- BiAsO4 (space group I41/a): PBE conventional cell volume (24 atoms) 317.1 Å³, volume per atom 13.21 Å³
- BiAsSe3 (space group No. 160): r2SCAN+D4 conventional cell volume (hexagonal axes) 392.2 Å³, number of atoms in the cell 15
- BaPtCl6 (space group No. 176): r2SCAN+rVV10 conventional cell volume 433.9 Å³, number of atoms in the cell 16, volume per atom 27.12 Å³
- Rb2KAt3 (space group No. 164): r2SCAN+SOC conventional cell volume (6 atoms) 315.6 Å³
- rocksalt EuTe: PBEsol conventional cell volume 260.8 Å³, number of atoms in the cell 8
- Cu7Ag (space group No. 225): BEEF-vdW conventional cell volume 421.0 Å³, number of atoms in the cell 32, volume per atom 13.15 Å³
- InHBr2 (space group P63/mmc): rVV10 conventional cell volume 173.8 Å³, number of formula units Z 2, volume per atom 21.73 Å³
- V2CGe (space group C2/m): SevenNet-0 (machine-learned potential) (remark: doubtful) conventional cell volume (Z = 2) 96.10 Å³
- InBN2 (space group No. 160): r2SCAN conventional cell volume (hexagonal axes) 127.0 Å³, number of formula units Z 3, volume per atom 10.59 Å³
- InGaSeTe (space group P3m1): PBE+D3(BJ) conventional cell volume 473.5 Å³, number of formula units Z 4
- Pb4O2SBr2 (space group C2/m): MACE-MPA-0 (machine-learned potential) conventional cell volume (Z = 2) 478.8 Å³
- NO2 (space group No. 2): r2SCAN+D4 conventional cell volume 77.50 Å³, number of atoms in the cell 6, volume per atom 12.92 Å³
- cubic ZrN: PBE conventional cell volume (Z = 4) 97.10 Å³
- TaMo2C2 (space group No. 12): PBEsol conventional cell volume (10 atoms) 117.5 Å³
- tetragonal inverse spinel Zn2GeO4: HSE06 conventional cell volume 291.8 Å³, number of formula units Z 4
- CuAg5 (space group P4/mmm): r2SCAN conventional cell volume (6 atoms) 97.92 Å³
- K2NiCoCl6 (space group No. 164): r2SCAN+U+rVV10 conventional cell volume (Z = 1) 235.1 Å³, volume per atom 23.51 Å³
- ErCl3 (space group No. 193): vdW-DF3-opt2 conventional cell volume 232.7 Å³, number of formula units Z 2
- Co6Zn3SnPb2 (space group No. 71): PBEsol conventional cell volume 322.2 Å³, number of formula units Z 2, volume per atom 13.42 Å³
- BaSrPb2O6 (space group No. 121): r2SCAN50 conventional cell volume 288.0 Å³, number of formula units Z 2
- In2HfF6 (space group No. 164): r2SCAN+rVV10 conventional cell volume 155.8 Å³, number of formula units Z 1, volume per atom 17.31 Å³
- LiRhSi2 (space group P4/nmm): r2SCAN conventional cell volume (8 atoms) 116.0 Å³
- ZrNiGa (space group P-62m): r2SCAN+rVV10 conventional cell volume 138.6 Å³, number of formula units Z 3, volume per atom 15.40 Å³
- ScAlN2 (space group No. 123): SCAN conventional cell volume 40.11 Å³, number of formula units Z 1